compound	symmetry	functional	remark	result
Al2GeSe	P-4m2	r2SCAN+rVV10	-	volume of the conventional unit cell (Z = 1) 94.16 Å³; volume per atom 23.54 Å³
Al2CuAg	P3m1	DFT-r2SCAN	-	volume of the conventional unit cell 60.33 Å³; number of atoms in the cell 4
Co2P	Fm-3m	r2SCAN+rVV10	-	volume of the conventional unit cell 132.2 Å³; number of formula units Z 4; volume per atom 11.02 Å³
C10H10Cl2N2OS	P-1	r2SCAN+rVV10	-	volume of the conventional unit cell 564.2 Å³; number of formula units Z 2
Hg2Pb3S5	I4/mmm	r2SCAN+rVV10	-	volume of the conventional unit cell 483.9 Å³; number of formula units Z 2
Ga2SbBi	P-4m2	DFT-r2SCAN	-	volume of the conventional unit cell (Z = 1) 121.6 Å³; volume per atom 30.39 Å³
CrFe5Tl2	I4/mmm	DFT-r2SCAN	doubtful	volume of the conventional unit cell 244.4 Å³; number of atoms in the cell 16; volume per atom 15.27 Å³
Hf4C3	R-3m	DFT-PBEsol	-	volume of the conventional unit cell (hexagonal axes, Z = 3) 291.9 Å³; volume per atom 13.90 Å³